Calculations on GaAlN$_{2}$ (Pna2$_{1}$, #33) with DFT-HSE06 yield a unit-cell volume of 173.9 Å³ and a number of formula units Z of 4.
Calculations on Y$_{3}$InN$_{4}$ (P6$_{3}$/mmc, #194) with DFT-r2SCAN yield a unit cell volume (Z = 2) of 230.6 Å³.
With SevenNet-0 (machine-learned potential), we obtain for Pb$_{3}$S$_{2}$Te (P6$_{3}$mc, #186) a conventional cell volume of 460.6 Å³ and a number of atoms in the cell of 12.
Calculations on Na$_{2}$NbF$_{7}$ (sodium heptafluoroniobate) (C2, #5) with DFT-PBE yield a cell volume (Z = 2) of 361.2 Å³ and a volume per atom of 18.06 Å³.